Computed values

| compound | space group | system | method | Néel point from a fit to magnetic orders with the HSE06 hybrid functional [K] | lab value |
|---|---|---|---|---|---|
| rhombohedral BiFeO3 | R3c | transition: Néel | HSE06 fit to orders, Monte Carlo | 503 | Néel temperature 643 K (bulk form) |